monoclinic Li3MnCr2Se6 (#12) was studied in r2SCAN, where its states at the Fermi level equals 0.34 per eV per atom.